Simulation summary

With r²SCAN, we obtain for LaFe3Ge2 (space group P63/mmc) an enthalpy of formation of -0.4 eV/atom.